Calculated properties

Compound & Space group & System & Method & Result & experimental value \\
\hline
intermetallic V4CoZn & #123 & - & PBEsol+DMFT & Sommerfeld coefficient γ 24.618 mJ/(mol K²) & - \\
Y3O3Se & #148 & - & r2SCAN meta-GGA & heat capacity at 50 K and constant volume 25.9 J/(mol K); heat capacity at 100 K and constant volume 72.8 J/(mol K); heat capacity at 200 K and constant volume 126.7 J/(mol K); heat capacity at 298 K and constant volume 148.4 J/(mol K); heat capacity at 600 K and constant volume 167.3 J/(mol K); heat capacity at 1000 K and constant volume 172.2 J/(mol K) & - \\
ordered W0.875Mo0.125 & #229 & - & r2SCAN meta-GGA & energy above the convex hull 8 meV atom⁻¹; crystal binding energy relative to isolated atoms 7.67 eV/atom; total DOS at the Fermi energy 0.38 per eV per atom; Sommerfeld parameter γ from the bare DOS at E_F 0.90 mJ/(mol K²); volumetric mass density 18.06 g/cm3; formation energy with SOC 0.006 eV/atom & - \\
BaY2O4 & Pnma & element: Ba & r2SCAN, harmonic & ω_upper/ω_lower of the lowest phonon gap (r2SCAN, 1 if none) 1.05; r2SCAN zero-point vibrational energy 51.1 meV atom⁻¹; lattice vibrational entropy (r2SCAN, T = 298 K) 165.9 J/(mol K); barium phonon band centre ω_av (r2SCAN) 112 cm-1; Ba-sublattice mean force constant at the r2SCAN level 121 N/m; r2SCAN rms vibrational amplitude of Ba per Cartesian direction at 0 K 0.0354 Å & - \\
lead titanate (PbTiO3) & #11 & - & r2SCAN meta-GGA & vib. entropy (50 K) 16.5 J/(mol K); vib. entropy (100 K) 42.5 J/(mol K); vib. entropy (200 K) 88.0 J/(mol K); vib. entropy (298 K) 124.0 J/(mol K); vib. entropy (600 K) 200.5 J/(mol K); vib. entropy (1000 K) 261.5 J/(mol K) & PbTiO3 (P4mm): standard entropy 112 J/(mol K) (298 K) \\
BaZrN2 & P4/nmm & - & r2SCAN meta-GGA & V(300 K) 18.44 A^3/atom; density ρ at T = 300 K 5.78 g/cm3; bulk modulus K_0 in the static approximation 106 GPa; K(T = 0 K) 104 GPa; K(T = 300 K) 102 GPa; C_p(300 K) 83.2 J/(mol K) & - \\
barium manganese zirconium oxide (Ba4Mn3ZrO12) & #166 & - & r2SCAN+U & heat capacity at 50 K and constant volume 74 J/(mol K); heat capacity at 100 K and constant volume 174 J/(mol K); heat capacity at 200 K and constant volume 320 J/(mol K); heat capacity at 298 K and constant volume 394 J/(mol K); heat capacity at 600 K and constant volume 468 J/(mol K); heat capacity at 1000 K and constant volume 486 J/(mol K) & - \\
chromium iron gallium carbide (CrFe2GaC) & #123 & - & r2SCAN meta-GGA & energy above the convex hull 141 meV atom⁻¹; crystal binding energy relative to isolated atoms 4.61 eV/atom; total DOS at the Fermi energy 0.58 per eV per atom; Sommerfeld parameter γ from the bare DOS at E_F 6.85 mJ/(mol K²); volumetric mass density 7.24 g/cm3 & - \\
intermetallic PtCu5Ti4 & #156 & - & PBEsol+DMFT & Sommerfeld coefficient γ 22.04 mJ/(mol K²) & - \\
barium calcium molybdenum oxide (BaCaMo2O8) & #82 & - & PET-OMAD-S (machine-learned potential) & linear CTE α_avg (300 K) 16.85 ×10⁻⁶ K⁻¹; macroscopic Grüneisen parameter at 300 K 1.561; isobaric heat capacity C_p at T = 300 K 237.6 J/(mol K); entropy at 298.15 K 285.0 J/(mol K) & - \\
intermetallic Pd2PtCu & #63 & - & r2SCAN meta-GGA & energy above the convex hull 42 meV atom⁻¹; crystal binding energy relative to isolated atoms 4.50 eV/atom; total DOS at the Fermi energy 1.25 per eV per atom; Sommerfeld parameter γ from the bare DOS at E_F 11.80 mJ/(mol K²); volumetric mass density 13.71 g/cm3; formation energy with SOC -0.064 eV/atom & - \\
SrRh2O6 & P-31m & - & PBEsol+DMFT & Sommerfeld coefficient γ 22.284 mJ/(mol K²) & - \\
indium titanium nitride (InTi3N2) & #194 & - & r2SCAN meta-GGA & energy above the convex hull 19 meV atom⁻¹; crystal binding energy relative to isolated atoms 5.78 eV/atom; total DOS at the Fermi energy 0.54 per eV per atom; Sommerfeld parameter γ from the bare DOS at E_F 7.68 mJ/(mol K²); volumetric mass density 6.25 g/cm3 & - \\
intermetallic YIr2Al5 & #71 & - & r2SCAN meta-GGA & energy above the convex hull 140 meV atom⁻¹; crystal binding energy relative to isolated atoms 5.35 eV/atom; total DOS at the Fermi energy 0.43 per eV per atom; Sommerfeld parameter γ from the bare DOS at E_F 8.16 mJ/(mol K²); volumetric mass density 7.15 g/cm3; formation energy with SOC -0.805 eV/atom & - \\
CuNiP2O7 & C2 & - & r2SCAN+U & vib. entropy (100 K) 50 J/(mol K); vib. entropy (200 K) 123 J/(mol K); vib. entropy (298 K) 188 J/(mol K); vib. entropy (600 K) 336 J/(mol K); vib. entropy (1000 K) 463 J/(mol K) & - \\
ordered Hf1.5Zr0.5Mn & #123 & - & r2SCAN meta-GGA & energy above the convex hull 114 meV atom⁻¹; crystal binding energy relative to isolated atoms 5.20 eV/atom; total DOS at the Fermi energy 0.82 per eV per atom; Sommerfeld parameter γ from the bare DOS at E_F 5.82 mJ/(mol K²); volumetric mass density 10.35 g/cm3; formation energy with SOC 0.005 eV/atom & - \\